Computed values

Ti3Ru2RhSiP2 (Amm2)
functional: r2SCAN+rVV10
volume of the conventional unit cell (18 atoms): 248.0 Å³
volume per atom: 13.78 Å³

K3 Mg1 O16 Ti7 (P1)
functional: r2SCAN+U
conventional cell volume: 360.7 Å³
number of formula units Z: 1